compound; space group; system; functional; remark; result
Ba3Sc4O9; R-3; -; SCAN+rVV10; -; average electron effective mass 2.00 m_e
amorphous Ge37Te30S19Se14; -; -; r2SCAN+rVV10; "a learned potential made the glass; its conductivities tend to be high"; "minimum thermal conductivity at 300 K (Cahill-Pohl model) 0.29 W m⁻¹ K⁻¹; high-T Cahill-Watson-Pohl minimum thermal conductivity 0.29 W m⁻¹ K⁻¹; longitudinal elastic wave speed 2.42 km s⁻¹; transverse speed of sound 1.35 km s⁻¹"
Hf2MnGa3; P63/mmc; -; r²SCAN; -; "number of 5d electrons per hafnium atom in filled states 3.1; centroid of the occupied Hf 5d PDOS (E_F = 0) -1.92 eV; number of 3d electrons per manganese atom in filled states 5.6; centroid of the occupied Mn 3d PDOS (E_F = 0) -2.63 eV; number of 4s electrons per gallium atom in filled states 1.0; centroid of the occupied Ga 4s PDOS (E_F = 0) -7.27 eV"
FeAl; Imma; (010) surface, 8.0 Å film; GGA-PBEsol; -; specific surface energy 2.30 J/m^2